Within r²SCAN+U, calcite-type iron borate is found to have a field gradient Vzz (O) of -7.42 ×10²¹ V/m², a field gradient's asymmetry (O) of 0.30, a quadrupole coupling size (O) of 4.59 MHz and a highest NQR line (O) of 1.35 MHz. Within r²SCAN + SOC, tetragonal CsAuCl3 perovskite (space group I4/mmm, #139) (remark: The undoped crystal's own electrons and holes change the coefficient by 10 μV/K or more up to 10¹⁸ per cm³ at 600 K and up to 10¹⁹ at 900 K, and the second set's often at heavier doping and lower temperature too. Those values, of which some even have their sign reversed, hang on the gap, and on giving electrons and holes the same relaxation time. r2SCAN usually makes a gap too narrow. HSE06 gives these bands a gap of 0.94 eV) is found to have a undoped Seebeck coefficient with scattering by density of states (300 K) of 202 μV/K, a undoped Seebeck coefficient with scattering by density of states (600 K) of -18 μV/K and a undoped Seebeck coefficient with scattering by density of states (900 K) of -62 μV/K.